DFT results

crystal	symmetry	case	functional	result
Ca3GeO	P-62c	temperature: 300	PET-OMat, anharmonic (SCPH), on a structure that the potential relaxed and DFT didn't	lowest static frequency in the superlattice at 300 K by SCPH in a learned potential 21 cm⁻¹; static frequency of the softest mode that doubles the cell at 300 K by SCPH in a learned potential 33 cm⁻¹; anharmonicity σ, with zero-point motion, at 300 K by SCPH in a learned potential 0.24; vibrational free energy at 300 K by SCPH in a learned potential -13.1 meV per atom; temperature from which it is stable by SCPH in a learned potential 0.0 K
Cs₂Na₃(CN₂)₂(N₃)	No. 69	temperature: 300	PET-MAD, anharmonic (SCPH), on a structure that the potential relaxed and DFT didn't	lowest static frequency in the superlattice at 300 K by SCPH in a learned potential -55 cm⁻¹; static frequency of the softest mode that doubles the cell at 300 K by SCPH in a learned potential -55 cm⁻¹; static frequency of the lowest optical mode at Γ, if it's polar, at 300 K by SCPH in a learned potential -52 cm⁻¹; anharmonicity σ at 300 K by SCPH in a learned potential 0.26
LaZn2Ga2	I4/mmm	temperature: 300	PET-OMat, anharmonic (SCPH), on a structure that the potential relaxed and DFT didn't	lowest static frequency in the superlattice at 300 K by SCPH in a learned potential 39 cm⁻¹; static frequency of the softest mode that doubles the cell at 300 K by SCPH in a learned potential 50 cm⁻¹; anharmonicity σ, with zero-point motion, at 300 K by SCPH in a learned potential 0.26; vibrational free energy at 300 K by SCPH in a learned potential -42.7 meV per atom; temperature from which it is stable by SCPH in a learned potential 0.0 K; anharmonicity σ, without zero-point motion, at 300 K by SCPH in a learned potential 0.25
CuScSe₂	No. 11	temperature: 300	PET-MAD, anharmonic (SCPH), on a structure that the potential relaxed and DFT didn't	lowest static frequency in the superlattice at 300 K by SCPH in a learned potential 37 cm⁻¹; static frequency of the softest mode that doubles the cell at 300 K by SCPH in a learned potential 38 cm⁻¹; static frequency of the lowest optical mode at Γ, if it's polar, at 300 K by SCPH in a learned potential 55 cm⁻¹; anharmonicity σ, with zero-point motion, at 300 K by SCPH in a learned potential 0.29; vibrational free energy at 300 K by SCPH in a learned potential -29.9 meV per atom; temperature from which it is stable by SCPH in a learned potential 0.0 K
KSn₃SbTe₅	No. 8	temperature: 300	PET-OMAD, anharmonic (SCPH) (on a structure that the potential relaxed and DFT didn't)	lowest static frequency in the superlattice at 300 K by SCPH in a learned potential 16 cm⁻¹; static frequency of the softest mode that doubles the cell at 300 K by SCPH in a learned potential 19 cm⁻¹; static frequency of the lowest optical mode at Γ, if it's polar, at 300 K by SCPH in a learned potential 26 cm⁻¹; anharmonicity σ at 300 K by SCPH in a learned potential 0.37; vibrational free energy at 300 K by SCPH in a learned potential -78.4 meV per atom; temperature from which it is stable by SCPH in a learned potential 0.0 K
cubic perovskite SrPdH₃	-	temperature: 300	PET-MAD, anharmonic (SCPH), on a structure that the potential relaxed and DFT didn't	lowest static frequency in the superlattice at 300 K by SCPH in a learned potential -342 cm⁻¹; static frequency of the softest mode that doubles the cell at 300 K by SCPH in a learned potential -342 cm⁻¹; anharmonicity σ, with zero-point motion, at 300 K by SCPH in a learned potential 0.73; anharmonicity σ, without zero-point motion, at 300 K by SCPH in a learned potential 0.65
TlAcF6	R-3	temperature: 300	PET-OMat, anharmonic (SCPH) (on a structure that the potential relaxed and DFT didn't)	lowest static frequency in the superlattice at 300 K by SCPH in a learned potential -13 cm⁻¹; static frequency of the softest mode that doubles the cell at 300 K by SCPH in a learned potential 26 cm⁻¹; static frequency of the lowest optical mode at Γ, if it's polar, at 300 K by SCPH in a learned potential 65 cm⁻¹; anharmonicity σ at 300 K by SCPH in a learned potential 0.35
NaBiCu₂Cl₆	No. 148	temperature: 300	PET-OMAD, anharmonic (SCPH) (on a structure that the potential relaxed and DFT didn't)	lowest static frequency in the superlattice at 300 K by SCPH in a learned potential 18 cm⁻¹; static frequency of the softest mode that doubles the cell at 300 K by SCPH in a learned potential 21 cm⁻¹; static frequency of the lowest optical mode at Γ, if it's polar, at 300 K by SCPH in a learned potential 35 cm⁻¹; anharmonicity σ at 300 K by SCPH in a learned potential 0.42; vibrational free energy at 300 K by SCPH in a learned potential -52.4 meV per atom; temperature from which it is stable by SCPH in a learned potential 0.0 K
K₂Dy₃O(BO₃)₃	No. 8	temperature: 300	PET-OMat, anharmonic (SCPH), on a structure that the potential relaxed and DFT didn't	lowest static frequency in the superlattice at 300 K by SCPH in a learned potential 24 cm⁻¹; static frequency of the softest mode that doubles the cell at 300 K by SCPH in a learned potential 24 cm⁻¹; static frequency of the lowest optical mode at Γ, if it's polar, at 300 K by SCPH in a learned potential 49 cm⁻¹; anharmonicity σ, with zero-point motion, at 300 K by SCPH in a learned potential 0.24; vibrational free energy at 300 K by SCPH in a learned potential 48.5 meV per atom; temperature from which it is stable by SCPH in a learned potential 0.0 K
AgSn₂SbTe₄	No. 65	temperature: 300	PET-OMAD, anharmonic (SCPH) (on a structure that the potential relaxed and DFT didn't)	lowest static frequency in the superlattice at 300 K by SCPH in a learned potential 16 cm⁻¹; static frequency of the softest mode that doubles the cell at 300 K by SCPH in a learned potential 24 cm⁻¹; static frequency of the lowest optical mode at Γ, if it's polar, at 300 K by SCPH in a learned potential 32 cm⁻¹; anharmonicity σ at 300 K by SCPH in a learned potential 0.37; vibrational free energy at 300 K by SCPH in a learned potential -78.1 meV per atom; temperature from which it is stable by SCPH in a learned potential 0.0 K
RbAlSiO₄	No. 216	temperature: 300	PET-MAD, anharmonic (SCPH), on a structure that the potential relaxed and DFT didn't	lowest static frequency in the superlattice at 300 K by SCPH in a learned potential -22 cm⁻¹; static frequency of the softest mode that doubles the cell at 300 K by SCPH in a learned potential -22 cm⁻¹; anharmonicity σ at 300 K by SCPH in a learned potential 0.24; temperature from which it is stable by SCPH in a learned potential 360 K